Simulation summary

Q: What does r²SCAN give for orthorhombic LaSnSi (space group No. 63)?
A: The states at the Fermi level is 0.42 per eV per atom.

Q: What does r²SCAN give for Pd5Pt4Ag (space group P4/mmm)?
A: The states at the Fermi level is 1.33 per eV per atom.

Task: estimate the r²SCAN+rVV10 result for rhombohedral K2Pd2Tl (space group No. 166).
Answer: states at the Fermi level 0.46 per eV per atom

Task: estimate the r²SCAN result for orthorhombic Y3CoC4 (space group No. 71).
Answer: states at the Fermi level 0.34 per eV per atom

Task: estimate the r²SCAN result for BaRhAl4 (space group Pmma).
Answer: states at the Fermi level 0.32 per eV per atom

Task: estimate the r²SCAN result for Sr2IrGe2 (space group C2/m).
Answer: states at the Fermi level 0.51 per eV per atom

Q: What does r²SCAN give for tetragonal Y3Au2Ga (space group No. 123)?
A: The states at the Fermi level is 0.53 per eV per atom.

Q: What does r²SCAN give for monoclinic ordered V3W0.5Mo1.5 (space group No. 11)?
A: The states at the Fermi level is 0.85 per eV per atom.

Q: What does r²SCAN give for tetragonal Zr4Al (space group No. 87)?
A: The states at the Fermi level is 1.19 per eV per atom.

Q: What does r²SCAN give for monoclinic La3Zn4In2 (space group No. 12)?
A: The states at the Fermi level is 0.54 per eV per atom.

Q: What does r²SCAN give for monoclinic SrRh3As2 (space group No. 12)?
A: The states at the Fermi level is 0.43 per eV per atom.

Task: estimate the r²SCAN+rVV10 result for PuTe (space group Pm-3m).
Answer: states at the Fermi level 0.99 per eV per atom